Compound  Space group  System  Method  Result  observed
RhPCl2  P3m1  -  r2SCAN+rVV10 shifted to the HSE06 gap  n∞ 2.58; clamped-ion dielectric permittivity ε(∞) 6.66; real part of the complex refractive index at 589 nm 2.78; long-wavelength birefringence 0.172; birefringence at 589 nm 0.275; Vd 9.5  -
hexagonal Rb3ScSi2O7  No. 194  -  r2SCAN meta-GGA  EFG Vzz (Sc) 0.91 ×10²¹ V/m²; (Vxx − Vyy)/Vzz at the Sc site 0.00; magnitude of e²qQ/h at the Sc site 4.85 MHz; highest nuclear quadrupole resonance frequency of scandium 1.04 MHz; EFG Vzz (Si) 2.98 ×10²¹ V/m²; (Vxx − Vyy)/Vzz at the Si site 0.00  -
monoclinic La4SbP2Se  No. 10  -  r2SCAN+rVV10  reflectivity (450 nm) 32 %; reflectivity (550 nm) 30 %; reflectivity (633 nm) 30 %; reflectivity (650 nm) 30 %  -
tetragonal LaPtAs  No. 109  -  r2SCAN meta-GGA  Fermi-level DOS projected onto La 5d orbitals (per eV per La atom) 0.62; Fermi-level DOS projected onto La 4f orbitals (per eV per La atom) 0.068; Fermi-level DOS projected onto Pt 5d orbitals (per eV per Pt atom) 0.16; Fermi-level DOS projected onto As 4s orbitals (per eV per As atom) 0.008; Fermi-level DOS projected onto As 4p orbitals (per eV per As atom) 0.19  -
orthorhombic MgCuO2  No. 67  -  mBEEF  near-Fermi-level density of states (DOS, window half-width ≈ 0.2 eV) 0.255 states/eV per atom  -
hexagonal CeCo4B  No. 191  -  r2SCAN meta-GGA  D_calc 8.66 g/cm^3  -
tetragonal Sr4Se3S  No. 123  N-for-S substitution  r2SCAN+rVV10 with HSE06 band edges  unpaired-spin count for q = +2 1; unpaired-spin count for q = +1 0.00; unpaired-spin count for q = 0 1; unpaired-spin count for q = -1 0.00  -
orthorhombic YPtGa4  No. 63  -  r2SCAN meta-GGA  reflectivity (450 nm) 60 %; reflectivity (550 nm) 62 %; reflectivity (633 nm) 62 %; reflectivity (650 nm) 62 %  -
ZB GaAs  -  W-for-Ga substitution, in the growth environment that most promotes this defect  r2SCAN with HSE06 band edges  E_f(q = +2, EF = E_VBM) 2.44 eV; E_f(q = +1, EF = E_VBM) 1.99 eV; E_f(q = 0, EF = E_VBM) 2.87 eV; E_f(q = -1, EF = E_VBM) 4.09 eV; E_f(q = -2, EF = E_VBM) 6.04 eV  -
trigonal LaMgPt2Ga2  No. 164  -  r2SCAN meta-GGA  electron occupation of the 5d subshell per lanthanum atom 2.0; centroid of the occupied La 5d PDOS (EF = 0) -2.62 eV; electron occupation of the 4f subshell per lanthanum atom 0.2; centroid of the occupied La 4f PDOS (EF = 0) -1.88 eV; electron occupation of the 5d subshell per platinum atom 9.0; centroid of the occupied Pt 5d PDOS (EF = 0) -3.58 eV  -
Sc3GaN4  I4/mmm  at 10 GPa  PBEsol on HSE06 bands + SOC  direction-averaged μe at 300 K 431.1 cm²/Vs; electron mobility perpendicular to the c axis at 300 K 582.2 cm²/Vs; c-axis electron mobility μn (300 K) 128.8 cm²/Vs; isotropically averaged hole mobility (T = 300 K) 214.6 cm²/Vs; hole mobility in the ab plane at 300 K 236.5 cm²/Vs; mobility of holes in the c direction at 300 K 170.9 cm²/Vs  -
tetragonal PtSe  No. 131  at a temperature of 300 K  r2SCAN meta-GGA  phonon frequency at 50% of cumulative κ_lat (grain size 100 nm) 64 cm^-1; phonon frequency at 90% of cumulative κ_lat (grain size 100 nm) 129 cm^-1  -
RhPdGa2  P4/mmm  -  r2SCAN meta-GGA  magnetization M 0.00 Bohr magnetons per atom  -
FeSi  Pm-3m  (110) surface, 13.5 Å film  r2SCAN+rVV10  calculated bandgap energy 0.00 eV  bulk FeSi (ε, B20, P213): band gap = 0.06 eV
wurtzite GaN  No. 186  O-for-N substitution complexed with a F-for-N substitution  r2SCAN meta-GGA  metastable (3+/2+) CTL above the VBM 1.60 eV; metastable (2+/1+) CTL above the VBM 1.30 eV  -
BaRhF5  C2/c  -  r2SCAN meta-GGA  EFG Vzz (Ba) 5.46 ×10²¹ V/m²; (Vxx − Vyy)/Vzz at the Ba site 0.69; magnitude of e²qQ/h at the Ba site 31.1 MHz; highest nuclear quadrupole resonance frequency of barium 16.8 MHz; EFG Vzz (Rh) 12.3 ×10²¹ V/m²; (Vxx − Vyy)/Vzz at the Rh site 0.90  -